Calculations on BiKSTe (Cm) with DFT (r2SCAN) yield an enthalpy of formation of -0.74 eV atom⁻¹.